Calculated properties

Crystal  Space group  Functional  Result
ZrWMoO<sub>7</sub>  P-1  r²SCAN  unit-cell volume 476.8 Å³; number of formula units Z 4
SnHg<sub>6</sub>S<sub>3</sub>Te<sub>4</sub>  Cm  PBEsol  conventional cell volume 788.9 Å³; number of atoms in the cell 28
V<sub>4</sub>O<sub>9</sub>  C2/c  r²SCAN+U  conventional cell volume (Z = 4) 522.1 Å³
TaCoC  Pnma  r²SCAN  conventional cell volume 122.6 Å³; number of atoms in the cell 12; volume per atom 10.22 Å³
Na<sub>3</sub>HTe  P6<sub>3</sub>/mmc  r²SCAN+rVV10  unit cell volume 208.4 Å³; number of atoms in the cell 10
In<sub>5</sub>AlN<sub>6</sub>  R3  PBE  unit cell volume (hexagonal axes, Z = 3) 538.0 Å³
HfTe  I4<sub>1</sub>md  vdW-DF3-opt1  conventional cell volume (8 atoms) 186.5 Å³; volume per atom 23.32 Å³
Co<sub>5</sub>Al<sub>3</sub>Ga<sub>3</sub>  Imm2  PBEsol  unit cell volume 266.4 Å³; number of formula units Z 2
AuSbF<sub>6</sub>  P-1  PBE0  unit cell volume (Z = 1) 166.2 Å³
Y<sub>2</sub>NiZnSi<sub>2</sub>  Pmm2  r²SCAN  conventional cell volume 113.7 Å³; number of formula units Z 1
RuNi<sub>6</sub>Al  P4/mmm  PBE  cell volume V (8 atoms) 92.58 Å³
LaYAg<sub>2</sub>  Fm-3m  PBEsol  unit-cell volume (16 atoms) 397.6 Å³